Simulation summary

PtCo5Sc6 in Cmmm, orthorhombic by r2SCAN → magnetic polarization J 0.10 T, spin polarisation at the Fermi level 37 %
SnPdRh2 in I4/mmm, tetragonal by r2SCAN → magnetic polarization J 0.13 T, spin polarisation at the Fermi level -31 %
Tl3CrF6 in P21/c by r2SCAN+U → magnetic polarization J 0.19 T
V4FeMnO12 in C2, monoclinic by r2SCAN+U → magnetic polarization J 0.42 T
Ni3Pt4Al in I4/mmm by r2SCAN → magnetic polarization J 0.36 T, spin polarisation at the Fermi level -58 %
MgSc3 in P6_3/mmc, hexagonal by r2SCAN → magnetic polarization J 0.21 T, spin polarisation at the Fermi level 23 %
Ni4TaB2 in Cmmm, orthorhombic by r2SCAN → magnetic polarization J 0.10 T, spin polarisation at the Fermi level -22 %
Pu2CrK3Te6 in C2/m, monoclinic by r2SCAN+rVV10 → magnetic polarization J 0.37 T